{"formula": "InZn2Sn", "sg": "Fm-3m", "xc": "MS-PBEl", "volume [A^3/atom]": 21}